First-principles data

PET-OMat-S (machine-learned potential) gives Hf<sub>4</sub>AgSnN<sub>2</sub> (hafnium silver tin nitride) (space group P-6m2, No. 187) a cell volume of 132.1 Å³ and a number of atoms in the cell of 8.
r2SCAN meta-GGA predicts that the Zr-Ir-Zn compound ZrIrZn (space group Cmcm, No. 63) has a cell volume (Z = 4) of 204.5 Å³ and a volume per atom of 17.04 Å³.
r2SCAN meta-GGA gives the Sr-Ag-Ga compound Sr<sub>4</sub>Ag<sub>3</sub>Ga (space group Pmm2, No. 25) a cell volume (Z = 1) of 252.1 Å³.
r2SCAN meta-GGA predicts that U<sub>3</sub>ON<sub>2</sub> (space group C2/m, No. 12) has a cell volume of 351.8 Å³ and a number of formula units Z of 4.
DFT (PBEsol) predicts that ZrCo<sub>6</sub>Si<sub>6</sub> (zirconium cobalt silicide) (space group P6/mmm, No. 191) has a cell volume (Z = 1) of 152.2 Å³ and a volume per atom of 11.71 Å³.
MS1 predicts that Rh2Pt (space group Immm) has a cell volume (6 atoms) of 83.86 Å³.
r2SCAN meta-GGA predicts that Pa<sub>6</sub>PS<sub>5</sub> (space group C2/m, No. 12) has a cell volume (Z = 2) of 505.9 Å³.
r²SCAN+rVV10 predicts that C<sub>12</sub>H<sub>26</sub>N<sub>8</sub>O<sub>10</sub>Pt (space group P-1, No. 2) has a cell volume of 503.3 Å³ and a number of formula units Z of 1.
MACE-MPA-0+D3(BJ) (machine-learned potential) predicts that Na<sub>5</sub>Cl<sub>3</sub>Br<sub>2</sub> (space group C2/m, No. 12) has a cell volume of 468.5 Å³, a number of atoms in the cell of 20 and a volume per atom of 23.43 Å³.
DFT (PBEsol) gives Cu<sub>4</sub>AlGaO<sub>7</sub> (copper aluminum gallium oxide) (space group P6<sub>3</sub>/mmc, No. 194) (remark: doubtful) a cell volume (Z = 2) of 276.5 Å³ and a volume per atom of 10.64 Å³.
r²SCAN+rVV10 predicts that Ba<sub>2</sub>SmInSe<sub>5</sub> (barium samarium indium selenide) (space group Cmc2<sub>1</sub>, No. 36) has a cell volume (36 atoms) of 1084 Å³.
HSE06 hybrid DFT predicts that Mn<sub>2</sub>ZnAs<sub>2</sub> (manganese zinc arsenide) (space group P-3m1, No. 164) has a cell volume of 102.0 Å³ and a number of formula units Z of 1.